Calculated properties

Within r²SCAN, VSiC2 (space group P63mc) is found to have a unit cell volume of 87.69 Å³ and a number of atoms in the cell of 8. 3R-InSe was studied in optB88-vdW, where its volume of the conventional unit cell (hexagonal axes, 12 atoms) equals 369.7 Å³ and its volume per atom equals 30.81 Å³. BaAl2Ge4 (space group No. 139) was studied in r²SCAN, where its volume of the conventional unit cell equals 347.8 Å³ and its number of atoms in the cell equals 14. Within GGA-PBE, Tm9Mn4C (space group Cmcm) is found to have a cell volume (Z = 4) of 1228 Å³. Within r²SCAN, Li4TiS4 (space group I-42m) is found to have a unit cell volume of 369.5 Å³ and a number of atoms in the cell of 18. Ir4As4TeSe3 (space group No. 146) was studied in GGA-PBEsol, where its cell volume (hexagonal axes) equals 647.9 Å³ and its number of formula units Z equals 3. GaBAs2 (space group No. 26) was studied in vdW-DF3-opt2, where its conventional cell volume (Z = 2) equals 145.0 Å³. Within vdW-DF3-opt2, CdSn (space group No. 221) is found to have a volume of the conventional unit cell (Z = 1) of 50.02 Å³. β-PbO2 (space group P42/mnm) was studied in r²SCAN, where its unit cell volume (Z = 2) equals 84.62 Å³. MgVBe2 (space group No. 156) was studied in r²SCAN, where its unit-cell volume equals 157.6 Å³, its number of formula units Z equals 3 and its volume per atom equals 13.13 Å³. CuPbMg2O4 (space group No. 25) was studied in rev-vdW-DF2, where its conventional cell volume (Z = 1) equals 121.8 Å³. Within r²SCAN, Ni9Ge (space group No. 38) is found to have a unit cell volume (Z = 2) of 215.0 Å³. Na2AcIn (space group No. 225) was studied in r²SCAN, where its unit-cell volume equals 478.1 Å³, its number of atoms in the cell equals 16 and its volume per atom equals 29.88 Å³. ordered PbGe0.5Sn0.5 (space group No. 25) was studied in optB88-vdW, where its unit cell volume equals 293.1 Å³ and its number of atoms in the cell equals 8. beta-SiC was studied in SevenNet-0+D3(BJ) (machine-learned potential), where its cell volume equals 82.12 Å³ and its number of atoms in the cell equals 8. Within r²SCANh, LuNiC2 (space group No. 38) is found to have a volume of the unit cell of 91.20 Å³ and a number of formula units Z of 2. Within r²SCAN, BaIr4B4 (space group No. 86) is found to have a unit-cell volume (Z = 2) of 241.9 Å³. IrSi2 (space group No. 225) was studied in GGA-PBEsol, where its volume of the conventional unit cell equals 182.9 Å³ and its number of atoms in the cell equals 12. Within GGA-PBEsol, Li2GaBS4 (space group No. 82) is found to have a unit-cell volume of 274.2 Å³ and a number of formula units Z of 2. Fe3GeAl2 (space group No. 123) was studied in HSE03 (remark: doubtful: the cell isn't fully relaxed), where its conventional cell volume (Z = 1) equals 78.05 Å³. Within GGA-PBE, ZrSiO4 (space group No. 216) is found to have a volume of the unit cell of 568.1 Å³ and a number of formula units Z of 4. Within r²SCAN, BaRh(SO4)2 (space group No. 2) is found to have a cell volume V of 169.6 Å³, a number of formula units Z of 1 and a volume per atom of 14.13 Å³. cubic GeTe was studied in r²SCAN, where its conventional cell volume equals 213.1 Å³ and its number of formula units Z equals 4. Within HSE, stannite-type CuZn2InS4 is found to have a unit cell volume of 331.7 Å³ and a number of atoms in the cell of 16. Within r²SCAN+rVV10, α-NaAlO2 (space group R-3m) is found to have a volume of the unit cell (hexagonal axes, Z = 3) of 111.7 Å³. half-Heusler GdPtBi was studied in r²SCAN, where its volume of the unit cell equals 306.7 Å³ and its number of atoms in the cell equals 12. Within r²SCAN+D3(BJ)-ATM, SrAlSiO4F (space group C2/c) is found to have a conventional cell volume (32 atoms) of 363.2 Å³ and a volume per atom of 11.35 Å³. InGaTe2 (space group P-6m2) was studied in PBE+D3, where its unit cell volume (8 atoms) equals 273.8 Å³. BeHg3TeS3 (space group No. 160) was studied in r²SCAN+SOC, where its unit cell volume (hexagonal axes, 24 atoms) equals 589.8 Å³ and its volume per atom equals 24.58 Å³. Within r²SCAN, Y3Ni3Sn (space group No. 63) is found to have a volume of the conventional unit cell (Z = 4) of 559.8 Å³. Within HSE06+D3, Zn2MoO4(TeO3) (space group No. 4) (remark: D3 may have made this false) is found to have a conventional cell volume (22 atoms) of 304.0 Å³ and a volume per atom of 13.82 Å³. YNi2Ge3 (space group No. 139) was studied in r²SCAN, where its unit cell volume (24 atoms) equals 392.2 Å³.